Sn$_{3}$Se$_{4}$ in R-3m, (0001)-oriented surface
functional: r2SCAN
surface energy: 0.05 J/m²

CuZn2GaSe4 in I-4, (110) surface
functional: r2SCAN
remark: may be polar
surface energy: 0.51 J/m²

Sc$_{2}$Y in P6/mmm, (10-11)-oriented surface
functional: r2SCAN
surface energy: 1.12 J/m²

BiK$_{2}$F$_{5}$ in Pnma, (011)-oriented surface
functional: r2SCAN+rVV10
surface energy: 0.36 J/m²

Zn$_{3}$TeSe$_{2}$ in Cc, (010)-oriented surface
functional: r2SCAN+rVV10
surface energy: 0.47 J/m²

PdCsCl$_{3}$ in Ibam, (110)-oriented surface, film thickness 8.3 Å
functional: LDA
remark: doubtful: it includes the strain energy of another functional's geometry
surface energy: 0.24 J/m²

Bi$_{2}$O$_{2}$S in Pnnm, (010)-oriented surface
functional: r2SCAN
remark: may be polar
surface energy: 1.33 J/m²

Ca3BiP in Pm-3m, (210) surface
functional: r2SCAN+rVV10
remark: perhaps lowered by a distortion
surface energy: 0.69 J/m²

MoTaO$_{4}$ in Cmmm, (100)-oriented surface, film thickness 6.9 Å
functional: HISS
remark: doubtful: it includes the strain energy of another functional's geometry
surface energy: 0.91 J/m²

ordered CdTe$_{0.2}$Se$_{0.8}$ in P3m1, (10-10)-oriented surface
functional: r2SCAN+rVV10
surface energy: 0.39 J/m²

Al$_{2}$Cr in Pnma, (013)-oriented surface, Al2Cr-terminated, with Al2Cr beneath
functional: r2SCAN
surface energy: 1.25 J/m²

Sb3AsSe6 in P21/m, (10-2) surface, ending in Se over Se and SbAsSe3
functional: r2SCAN+rVV10
surface energy: 0.19 J/m²

Ba2AuO2Br in R-3m, (11-20) surface, 6.4 Å film
functional: PBEsol
surface energy: 0.51 J/m²

K$_{8}$CsBr in I4/mmm, (100)-oriented surface
functional: r2SCAN+rVV10
surface energy: 0.16 J/m²

Rh$_{5}$NiLi$_{2}$B$_{2}$ in P4/mbm, (100)-oriented surface
functional: r2SCAN
surface energy: 1.79 J/m²

cubic PbTiO3 in Pm-3m, (210) surface
functional: r2SCAN
surface energy: 0.84 J/m²